{"formula": "La₆CoBr₁₀", "sg": "P-1, #2", "xc": "DFT-HSE06", "max abs(m) in Co atomic spheres [μ_B]": 1.48, "max abs(m) in La atomic spheres [μ_B]": 0.13}